DFT results

Sr2SCl2 [Ibam] was studied in DFT-PBE, where its unit cell volume equals 678.9 Å³ and its number of formula units Z equals 4.